DFT results

With r²SCAN+rVV10, we obtain for Sr2Ca3As4 (P21/c) a 11 component of the elastic stiffness tensor in Voigt notation of 81.1 GPa, a 12 component of the elastic stiffness tensor in Voigt notation of 22.4 GPa, a 13 component of the elastic stiffness tensor in Voigt notation of 29.2 GPa, a 22 component of the elastic stiffness tensor in Voigt notation of 94.2 GPa, a 23 component of the elastic stiffness tensor in Voigt notation of 31.6 GPa and a 33 component of the elastic stiffness tensor in Voigt notation of 100 GPa.

With r2SCAN meta-GGA, we obtain for Ca2Y2Pd3 (R-3m) a 11 component of the elastic stiffness tensor in Voigt notation of 90.3 GPa, a 12 component of the elastic stiffness tensor in Voigt notation of 44.5 GPa, a 13 component of the elastic stiffness tensor in Voigt notation of 41.8 GPa, a 33 component of the elastic stiffness tensor in Voigt notation of 56.7 GPa, a 44 component of the elastic stiffness tensor in Voigt notation of 29.5 GPa and a 14 component of the elastic stiffness tensor in Voigt notation of 9.8 GPa.